{"compound": "CoRuIr3", "space_group": "C2/m", "system": "193Ir Mössbauer spectrum", "method": "r²SCAN", "⟨δ⟩ relative to Ir metal [mm/s]": 0.44}